According to LDA, hexagonal In2PI (P-6m2) has a unit cell volume (8 atoms) of 283.3 Å³.

According to r2SCAN, YPd5Ga2 (I4/mmm) has a conventional cell volume (Z = 2) of 253.4 Å³.

According to MACE-MPA-0 (machine-learned potential), orthorhombic Na2TaNbO6 (Pmm2) has a unit cell volume (10 atoms) of 129.0 Å³.

According to r2SCAN, tetragonal Zr2Co2In (P4/mbm) has a volume of the conventional unit cell of 174.4 Å³ and a number of atoms in the cell of 10.

At the rev-vdW-DF2 level, triclinic ZrS2IBr (P-1) shows a conventional cell volume (10 atoms) of 283.8 Å³.

At the TM level, Nb4Mn4Ni4Al3Ga (P-43m) (remark: doubtful: the cell isn't fully relaxed) shows a unit cell volume (16 atoms) of 209.1 Å³.

At the r2SCAN level, rhombohedral CdGaSbS (R3m) shows a volume of the unit cell (hexagonal axes) of 326.3 Å³ and a number of atoms in the cell of 12.

At the r2SCAN level, orthorhombic IrPd3Ge2 (Ibam) shows a conventional cell volume of 375.6 Å³, a number of formula units Z of 4 and a volume per atom of 15.65 Å³.

At the SOGGA level, rocksalt CrC shows a unit cell volume of 65.16 Å³ and a number of atoms in the cell of 8.

At the PET-OMAD-S (machine-learned potential) level, monoclinic ScAgSe2 (C2/m) shows a cell volume V of 166.3 Å³ and a number of atoms in the cell of 8.

According to PBE, hexagonal TaGe (P63/mmc) has a cell volume of 88.82 Å³, a number of atoms in the cell of 4 and a volume per atom of 22.21 Å³.

At the PBEsol level, monoclinic Ti3NiPt3Bi4 (Cm) shows a unit-cell volume of 476.4 Å³ and a number of atoms in the cell of 22.

At the PET-MAD-S 1.6 (machine-learned potential) level, rhombohedral CaHfN2 (R-3m) shows a unit cell volume (hexagonal axes) of 154.7 Å³, a number of formula units Z of 3 and a volume per atom of 12.90 Å³.

At the PET-OMAD-S (machine-learned potential) level, orthorhombic Rh2Cu3Pt3 (C222) shows a volume of the unit cell (16 atoms) of 214.1 Å³.

According to PBEsol, tetragonal Au2In3Sb (P-4m2) has a volume of the conventional unit cell of 144.0 Å³ and a number of formula units Z of 1.

At the SevenNet-0 (machine-learned potential) level, Cs2AgBiCl6 double perovskite shows a unit cell volume (40 atoms) of 1316 Å³.

At the PBEsol level, TaCo3 (R-3m) shows a unit-cell volume (hexagonal axes) of 415.0 Å³ and a number of atoms in the cell of 36.

According to SevenNet-0 (machine-learned potential), monoclinic GeCO2Cl (C2/m) has a unit cell volume (20 atoms) of 415.0 Å³.

According to PET-OMAD-S (machine-learned potential), orthorhombic GaAl3Sb4 (Pmm2) has a unit cell volume of 222.5 Å³, a number of formula units Z of 1 and a volume per atom of 27.82 Å³.

At the PBEsol level, tetragonal CeSF (P4/nmm) shows a cell volume of 103.9 Å³, a number of atoms in the cell of 6 and a volume per atom of 17.32 Å³.

According to r2SCAN, monoclinic Na2AlNbO5 (Cc) has a unit cell volume of 433.4 Å³, a number of atoms in the cell of 36 and a volume per atom of 12.04 Å³.

According to r2SCAN, cubic TaO2Br (Im-3) has a cell volume V (48 atoms) of 1026 Å³ and a volume per atom of 21.38 Å³.

At the PBE+D3(BJ) level, monoclinic GaB3N2P2 (P21/m) shows a unit cell volume (16 atoms) of 210.9 Å³.

According to r²SCAN+rVV10, SnO2 (P321) has a volume of the conventional unit cell (27 atoms) of 318.6 Å³ and a volume per atom of 11.80 Å³.

At the LDA level, monoclinic Cd3Hg3S5Se (Cm) shows a conventional cell volume (Z = 2) of 603.0 Å³ and a volume per atom of 25.13 Å³.

According to r²SCAN+U, orthorhombic Mn2FeF6 (Cmmm) has a cell volume V (Z = 4) of 463.7 Å³.

At the LAK level, Sr3Ca3P4 (P3m1) shows a unit cell volume of 298.5 Å³ and a number of formula units Z of 1.

According to HSE06+D3, orthorhombic LiHgI3 (Cmc21) has a conventional cell volume of 653.4 Å³ and a number of atoms in the cell of 20.

At the LDA level, tetragonal CS2 (P42/mnm) shows a unit cell volume of 138.1 Å³ and a number of formula units Z of 2.

According to r2SCAN, cubic Mg2AuAg (Fm-3m) has a cell volume V (16 atoms) of 281.1 Å³.

At the PET-MAD-S 1.6 (machine-learned potential) level, Ag2Sn3Se8 (C2/m) shows a unit cell volume (Z = 2) of 685.6 Å³ and a volume per atom of 26.37 Å³.

According to PBEsol, hexagonal VTiGe2 (P-6m2) has a cell volume V (4 atoms) of 59.91 Å³.